DFT results

Compound; Space group; Case; Method; Median free path ℓ of the phonons that carry heat [nm]; v_median of heat-carrying phonons [km/s]; Median heat-carrier lifetime [ps]
La₄VOSe₆; P6₃mc; at 600 kelvin; r²SCAN; 2.5; 1.4; 1.9
BiCrSbO₆; P4₂nm; at 600 kelvin; r2SCAN+U; 20; 2.8; 6.6
YVO₃; P6₃cm; at 300 kelvin; r2SCAN+U; 70; 3.8; 16
BaPdRhO₆; P312; at 300 kelvin; r²SCAN; 13; 2.5; 6.6
ordered Hg₀.₂Cd₀.₈S; R3m; at 300 kelvin; r2SCAN+rVV10; 11; 1.4; 8.5
SrMgO₂; Pnma; at 600 kelvin; r²SCAN; 8.7; 3.3; 2.5
Ba₄FeTaO₈; Cmmm; at 300 kelvin; r2SCAN+U; 41; 2.5; 14
ε-tantalum mononitride; P6̄2m; at 300 kelvin; r²SCAN; 350; 2.0; 140